With DFT (r2SCAN), we obtain for Ta3Mn8Al [P3m1] a Ta-projected spin moment magnitude from a calculation with spin-orbit coupling of 0.11 Bohr magnetons.

Calculations on UAl3C3 [P63/mmc] with DFT (r2SCAN) yield a U-projected spin moment magnitude from a calculation with spin-orbit coupling of 1.79 Bohr magnetons.

With DFT (r2SCAN), we obtain for UAl [Pmma] a U-projected spin moment magnitude from a calculation with spin-orbit coupling of 0.69 Bohr magnetons.

With DFT (r2SCAN), we obtain for Rb3Ac3PuO8 [R-3m] a Pu-projected spin moment magnitude from a calculation with spin-orbit coupling of 3.40 Bohr magnetons and a spin contribution to the total magnetic moment with SOC of 3.83 μB per formula unit.

With DFT (r2SCAN), we obtain for AlPaVO6 [P312] a V-projected spin moment magnitude from a calculation with spin-orbit coupling of 0.76 Bohr magnetons and a spin contribution to the total magnetic moment with SOC of 1.00 μB per formula unit.

With r2SCAN+U, we obtain for FeCr2IrO8 [Cmmm] a Fe-projected spin moment magnitude from a calculation with spin-orbit coupling of 3.89 Bohr magnetons, a Cr-projected spin moment magnitude from a calculation with spin-orbit coupling of 1.88 Bohr magnetons, an O-projected spin moment magnitude from a calculation with spin-orbit coupling of 0.15 Bohr magnetons and a spin contribution to the total magnetic moment with SOC of 1.32 μB per formula unit.

Calculations on Ti3Co2Au3 [P-62m] with DFT (r2SCAN) yield a Ti-projected spin moment magnitude from a calculation with spin-orbit coupling of 0.37 Bohr magnetons, a Co-projected spin moment magnitude from a calculation with spin-orbit coupling of 0.84 Bohr magnetons and a spin contribution to the total magnetic moment with SOC of 0.06 μB per formula unit.

Calculations on C26H26Cl4P2W [P-1] with r2SCAN+rVV10 yield a W-projected spin moment magnitude from a calculation with spin-orbit coupling of 1.02 Bohr magnetons and a spin contribution to the total magnetic moment with SOC of 1.97 μB per formula unit.

Calculations on Hg3NpSe2Cl6 [C2/m] with r2SCAN+rVV10 yield a Np-projected spin moment magnitude from a calculation with spin-orbit coupling of 2.71 Bohr magnetons and a spin contribution to the total magnetic moment with SOC of 2.87 μB per formula unit.

With DFT (r2SCAN), we obtain for Fr2PaF6 [P-3m1] a Pa-projected spin moment magnitude from a calculation with spin-orbit coupling of 0.73 Bohr magnetons and a spin contribution to the total magnetic moment with SOC of 0.95 μB per formula unit.

With r2SCAN+U, we obtain for Rb3Ba2UO6 [C2/m] a U-projected spin moment magnitude from a calculation with spin-orbit coupling of 0.85 Bohr magnetons and a spin contribution to the total magnetic moment with SOC of 0.94 μB per formula unit.

Calculations on Ca3UNp2N6 [C2/m] with DFT (r2SCAN) yield a U-projected spin moment magnitude from a calculation with spin-orbit coupling of 1.02 Bohr magnetons, a Np-projected spin moment magnitude from a calculation with spin-orbit coupling of 2.72 Bohr magnetons and a spin contribution to the total magnetic moment with SOC of 7.64 μB per formula unit.

With r2SCAN+U, we obtain for LaCe2O4I [P4/mmm] a Ce-projected spin moment magnitude from a calculation with spin-orbit coupling of 0.91 Bohr magnetons and a spin contribution to the total magnetic moment with SOC of 1.98 μB per formula unit.

With r2SCAN+U, we obtain for CsSn2MoF8 [P-1] a Mo-projected spin moment magnitude from a calculation with spin-orbit coupling of 1.76 Bohr magnetons and a spin contribution to the total magnetic moment with SOC of 3.00 μB per formula unit.

Calculations on K3Sr2WO6 [P-1] with r2SCAN+U yield a W-projected spin moment magnitude from a calculation with spin-orbit coupling of 0.43 Bohr magnetons and a spin contribution to the total magnetic moment with SOC of 0.96 μB per formula unit.

With DFT (r2SCAN), we obtain for Ra3Cr2H12 [P-3m1] a Cr-projected spin moment magnitude from a calculation with spin-orbit coupling of 2.09 Bohr magnetons.

With r2SCAN+rVV10, we obtain for Rb2AgPuCl6 [I4/m] a Pu-projected spin moment magnitude from a calculation with spin-orbit coupling of 4.52 Bohr magnetons and a spin contribution to the total magnetic moment with SOC of 4.85 μB per formula unit.

With DFT (r2SCAN), we obtain for BaNpF6 [Fm-3m] a Np-projected spin moment magnitude from a calculation with spin-orbit coupling of 2.45 Bohr magnetons and a spin contribution to the total magnetic moment with SOC of 2.88 μB per formula unit.

With DFT (r2SCAN), we obtain for V6CoSn [Pm-3] a Co-projected spin moment magnitude from a calculation with spin-orbit coupling of 1.34 Bohr magnetons and a spin contribution to the total magnetic moment with SOC of 0.00 μB per formula unit.

With r2SCAN+rVV10, we obtain for Cs2AmCl6 [I4/mmm] an Am-projected spin moment magnitude from a calculation with spin-orbit coupling of 4.84 Bohr magnetons and a spin contribution to the total magnetic moment with SOC of 4.85 μB per formula unit.